DFT results

| Crystal | Symmetry | Method | Result |
|---|---|---|---|
| bcc ruthenium | - | DFT (LDA) | cell volume V 27.06 Å³; number of atoms in the cell 2 |
| hexagonal InMo3O9 | No. 183 | DFT-PBEsol | cell volume V 182.7 Å³; number of atoms in the cell 13 |
| Zn4SeTe3 | P3m1 | PET-OMAD-S (machine-learned potential) | cell volume V 212.8 Å³; number of atoms in the cell 8; volume per atom 26.60 Å³ |
| AgPtCuAl | Pmmm | optB88-vdW | cell volume V 60.10 Å³; number of formula units Z 1; volume per atom 15.02 Å³ |
| monoclinic As2GeO7 | No. 14 | DFT (r2SCAN) | cell volume V (40 atoms) 602.4 Å³; volume per atom 15.06 Å³ |
| tetragonal Bi2BrI3La2O4 | No. 107 | r2SCAN+D3(BJ) | cell volume V 594.1 Å³; number of atoms in the cell 24; volume per atom 24.75 Å³ |
| orthorhombic Mg3PbSeTe3 | No. 25 | DFT-PBEsol | cell volume V 276.1 Å³; number of atoms in the cell 8; volume per atom 34.51 Å³ |
| tetragonal AlAuTa2 | No. 139 | DFT (LDA) | cell volume V (Z = 2) 129.3 Å³ |
| trigonal CN2NbZr2 | No. 164 | DFT (r2SCAN) | cell volume V 71.41 Å³; number of formula units Z 1 |
| trigonal MgS2Sn | No. 156 | DFT (r2SCAN) | cell volume V (4 atoms) 99.23 Å³ |
| monoclinic BaCu8Mg2O26V6 | No. 6 | r2SCAN+U | cell volume V (Z = 1) 529.8 Å³ |
| trigonal AlAs3GaIn | No. 156 | DFT-PBE | cell volume V (Z = 2) 306.9 Å³ |
| AgNiF3 | Pm-3m | PBE+U | cell volume V 65.70 Å³; number of atoms in the cell 5 |
| tetragonal AlRh5 | No. 123 | DFT-PBEsol | cell volume V 80.61 Å³; number of formula units Z 1 |
| cubic CuGaMnPd | No. 216 | DFT (r2SCAN) | cell volume V 222.6 Å³; number of atoms in the cell 16 |
| ThB2C | R-3m | DFT (r2SCAN) | cell volume V (hexagonal axes, Z = 9) 446.4 Å³ |